Computed values

With HSE06, we obtain for CoSr2BaO5 (I4/mcm) a magnetization M of 0.0 μB/atom.
Calculations on RhFrF6 (R-3) with r2SCAN yield a magnetization M of 0.0 μB/atom.
Calculations on Mn2Ca2Ge2N (C2/m) with r2SCAN yield a magnetization M of 0.0 μB/atom.
With r2SCAN, we obtain for IrFe3 (Fm-3m) a magnetization M of 2.4 μB/atom.